DFT results

BaSr2Te3 (P-3m1) by r2SCAN+rVV10 -> energy above the convex hull 6 meV per atom, cohesive energy of the solid 4.33 eV atom⁻¹, ρ_calc 4.93 g/cm3, formation energy per atom including spin-orbit coupling -2.051 eV atom⁻¹